First-principles data

Crystal	Symmetry	System	Theory	Remark	Result
W-Ru-Al compound W<sub>2</sub>Ru<sub>3</sub>Al<sub>3</sub>	P-6m2	-	DFT (PBEsol)	-	average volume per atom 14.3 Å3/atom
Sc-Ti-Cu compound Sc<sub>2</sub>TiCu<sub>3</sub>	Cmmm	on the lattice of Sc2TiPd3	HSE06 hybrid DFT	-	calculated energy band gap 0.00 eV
Ta3NbO6	P-1	-	DFT (PBEsol)	-	directional harmonic mean hole mass ⟨1/m<sub>h</sub>*⟩⁻¹ 2.583 m_e; energy relative to the composition-weighted average of Nb<sub>2</sub>O<sub>3</sub> and Ta<sub>2</sub>O<sub>3</sub> in their R-3 forms -14.94 meV per atom
Ta<sub>2</sub>MoO<sub>6</sub> (tantalum molybdenum oxide)	P-31m	(0001) surface plane	r²SCAN+U+rVV10	-	surface energy per unit area 0.93 J/m2
La<sub>2</sub>O<sub>3</sub> glass	-	substitutional strontium impurity at the lanthanum site (Sr<sub>La</sub>)	HSE06 hybrid DFT	this method failed its lab check; a learned potential made the glass	site-to-site spread (1σ) of the (0/-1) transition level above the valence band maximum 0.18 eV
Na2PaSb2Se6	C2/m	-	r²SCAN+rVV10	-	opposite-spin valence band edge below the VBM 1.00 eV; absolute difference between majority- and minority-spin CBM energies 0.01 eV
Mg5SeS4	I4/mmm	Se vacancy	r²SCAN with HSE06 band edges	further charges may be stable	number of unpaired electrons in the +2 charge state 0.00; number of unpaired electrons in the +1 charge state 1; number of unpaired electrons in the 0 charge state 0.00
Sc<sub>3</sub>IrC<sub>4</sub> (scandium iridium carbide)	Immm	-	r2SCAN meta-GGA	-	first-neighbor distance r(C–C) 1.45 Å; d<sub>NN</sub>(Ir–C) 2.16 Å; d<sub>NN</sub>(Sc–C) 2.33 Å